First-principles data

HSE06 hybrid DFT gives the O 1s core level of delafossite CuInO2 [R-3m] a core-level binding energy referenced to the VBM of 528.56 eV.
DFT (PBEsol) predicts that an Al substitutional on Mg in MgYZn4 intermetallic [P6/mmm, hexagonal] (site fraction 1/6) has a DOS near EF (about ±0.4 eV) of 0.429 states/eV per atom.